Crystal; Symmetry; Case; Functional; Result
Ti3Ge; I-4; u: 4.1, j: 0.29, double counting: fixed, bands: r2scan, kelvin: 600; r2SCAN+DMFT at 600 K with U = 4.1 eV, J = 0.29 eV and a fixed double counting; magnetic ions' share of the states at the poorer edge of the gap by DMFT, taken as 0 if there is no gap or a wide band sets it 0.00 %
Hf4NbC4; I4/m; -; r2SCAN+DMFT at 600 K with a fixed double counting; magnetic ions' share of the states at the poorer edge of the gap by DMFT, taken as 0 if there is no gap or a wide band sets it 0.00 %
ZrMo7; Im-3m; -; PBEsol+DMFT at 600 K with a fixed double counting; magnetic ions' share of the states at the poorer edge of the gap by DMFT, taken as 0 if there is no gap or a wide band sets it 0.00 %
Ti3VRu8Ge4; Pm-3m; double counting: fixed, bands: r2scan, kelvin: 600; r2SCAN+DMFT at 600 K with a fixed double counting; magnetic ions' share of the states at the poorer edge of the gap by DMFT, taken as 0 if there is no gap or a wide band sets it 0.00 %
MnZrO3; Pnma; -; PBEsol+DMFT at 600 K; "magnetic ions' share of the states at the poorer edge of the gap by DMFT, taken as 0 if there is no gap or a wide band sets it 4 %; mean lasting moment of the Mn atoms by DMFT 4.85 μB"
Co15Ni2Pd; P-31m; -; r2SCAN+DMFT at 600 K with a fixed double counting; magnetic ions' share of the states at the poorer edge of the gap by DMFT, taken as 0 if there is no gap or a wide band sets it 0.00 %
Cu2Se3; Fdd2; -; r2SCAN+DMFT at 600 K with a fixed double counting; magnetic ions' share of the states at the poorer edge of the gap by DMFT, taken as 0 if there is no gap or a wide band sets it 0.00 %
Cu4Nb3WO12; R-3; double counting: following, bands: pbesol, kelvin: 600; PBEsol+DMFT at 600 K; magnetic ions' share of the states at the poorer edge of the gap by DMFT, taken as 0 if there is no gap or a wide band sets it 0.00 %
Fe4Ni; Fmmm; -; PBEsol+DMFT at 600 K with a fixed double counting; "magnetic ions' share of the states at the poorer edge of the gap by DMFT, taken as 0 if there is no gap or a wide band sets it 0.00 %; mean lasting moment of the Fe atoms by DMFT 1.98 μB"
CrTiN; P4/nmm; double counting: following, bands: pbesol, kelvin: 600; PBEsol+DMFT at 600 K; magnetic ions' share of the states at the poorer edge of the gap by DMFT, taken as 0 if there is no gap or a wide band sets it 0.00 %
CoRu2; R-3m; double counting: fixed, bands: pbesol, kelvin: 600; PBEsol+DMFT at 600 K with a fixed double counting; magnetic ions' share of the states at the poorer edge of the gap by DMFT, taken as 0 if there is no gap or a wide band sets it 0.00 %
tetragonal Nb4N3; -; -; r2SCAN+DMFT at 600 K; magnetic ions' share of the states at the poorer edge of the gap by DMFT, taken as 0 if there is no gap or a wide band sets it 0.00 %
CoPd6AuSe4S4; P-4; double counting: fixed, bands: pbesol, kelvin: 600; PBEsol+DMFT at 600 K with no U on the anions and a fixed double counting; magnetic ions' share of the states at the poorer edge of the gap by DMFT, taken as 0 if there is no gap or a wide band sets it 0.00 %
Fe13Ge3; Pm-3m; -; r2SCAN+DMFT at 600 K with a fixed double counting; magnetic ions' share of the states at the poorer edge of the gap by DMFT, taken as 0 if there is no gap or a wide band sets it 0.00 %
FeIr8; I4/mmm; -; r2SCAN+DMFT at 600 K with a fixed double counting; magnetic ions' share of the states at the poorer edge of the gap by DMFT, taken as 0 if there is no gap or a wide band sets it 0.00 %
Y2Fe2C; R-3m; double counting: fixed, bands: r2scan, kelvin: 600; r2SCAN+DMFT at 600 K with a fixed double counting; magnetic ions' share of the states at the poorer edge of the gap by DMFT, taken as 0 if there is no gap or a wide band sets it 0.00 %
Sc5Nb3Fe6Be9Al; R3m; double counting: fixed, bands: pbesol, kelvin: 600; PBEsol+DMFT at 600 K with a fixed double counting; magnetic ions' share of the states at the poorer edge of the gap by DMFT, taken as 0 if there is no gap or a wide band sets it 0.00 %
t-Fe3B; I-4; -; PBEsol+DMFT at 600 K with a fixed double counting; "magnetic ions' share of the states at the poorer edge of the gap by DMFT, taken as 0 if there is no gap or a wide band sets it 0.00 %; mean lasting moment of the Fe atoms by DMFT 1.07 μB"
V3Mn3RuGa; R-3m; double counting: fixed, bands: pbesol, kelvin: 600; PBEsol+DMFT at 600 K with a fixed double counting; magnetic ions' share of the states at the poorer edge of the gap by DMFT, taken as 0 if there is no gap or a wide band sets it 0.00 %
Ti2NbAl5; P4/mbm; double counting: fixed, bands: r2scan, kelvin: 600; r2SCAN+DMFT at 600 K with a fixed double counting; magnetic ions' share of the states at the poorer edge of the gap by DMFT, taken as 0 if there is no gap or a wide band sets it 0.00 %
CaFe4C3; P4/mmm; double counting: fixed, bands: pbesol, kelvin: 600; PBEsol+DMFT at 600 K with a fixed double counting; magnetic ions' share of the states at the poorer edge of the gap by DMFT, taken as 0 if there is no gap or a wide band sets it 0.00 %
spinel CoCr2O4; Fd-3m; u: 7.8, double counting: following, bands: pbesol, kelvin: 600; PBEsol+DMFT at 600 K with U = 7.8 eV; magnetic ions' share of the states at the poorer edge of the gap by DMFT, taken as 0 if there is no gap or a wide band sets it 83 %
SnVO4; Cmmm; double counting: fixed, bands: pbesol, kelvin: 600; PBEsol+DMFT at 600 K with a fixed double counting; magnetic ions' share of the states at the poorer edge of the gap by DMFT, taken as 0 if there is no gap or a wide band sets it 85 %
VPd6Ga; P4/mmm; double counting: fixed, bands: pbesol, kelvin: 600; PBEsol+DMFT at 600 K with a fixed double counting; magnetic ions' share of the states at the poorer edge of the gap by DMFT, taken as 0 if there is no gap or a wide band sets it 0.00 %
LaMn2Si2; I4/mmm; double counting: fixed, kelvin: 600; r2SCAN+DMFT at 600 K with a fixed double counting; magnetic ions' share of the states at the poorer edge of the gap by DMFT, taken as 0 if there is no gap or a wide band sets it 0.00 %
Cr3TaSe8; P63/mmc; double counting: fixed, bands: pbesol, kelvin: 600; PBEsol+DMFT at 600 K with a fixed double counting; magnetic ions' share of the states at the poorer edge of the gap by DMFT, taken as 0 if there is no gap or a wide band sets it 0.00 %
cubic SrTcO3; -; -; PBEsol+DMFT at 600 K; magnetic ions' share of the states at the poorer edge of the gap by DMFT, taken as 0 if there is no gap or a wide band sets it 70 %
Nb3V2Te4; P2/m; double counting: fixed, bands: r2scan, kelvin: 600; r2SCAN+DMFT at 600 K with a fixed double counting; magnetic ions' share of the states at the poorer edge of the gap by DMFT, taken as 0 if there is no gap or a wide band sets it 0.00 %
Cr2Rh3; Cmcm; double counting: fixed, bands: pbesol, kelvin: 600; PBEsol+DMFT at 600 K with a fixed double counting; "magnetic ions' share of the states at the poorer edge of the gap by DMFT, taken as 0 if there is no gap or a wide band sets it 0.00 %; mean lasting moment of the Cr atoms by DMFT 1.18 μB"
NbV2C2Se2; P-3m1; double counting: fixed, bands: pbesol, kelvin: 600; PBEsol+DMFT at 600 K with a fixed double counting; magnetic ions' share of the states at the poorer edge of the gap by DMFT, taken as 0 if there is no gap or a wide band sets it 0.00 %
Na4RuO4; I4/m; u: 4.5, j: 0.4, double counting: following, bands: pbesol, kelvin: 600; PBEsol+DMFT at 600 K with U = 4.5 eV and J = 0.4 eV; magnetic ions' share of the states at the poorer edge of the gap by DMFT, taken as 0 if there is no gap or a wide band sets it 0.00 %
Ti2Cr2GaC3; P63/mmc; double counting: fixed, bands: r2scan, kelvin: 600; r2SCAN+DMFT at 600 K with a fixed double counting; magnetic ions' share of the states at the poorer edge of the gap by DMFT, taken as 0 if there is no gap or a wide band sets it 0.00 %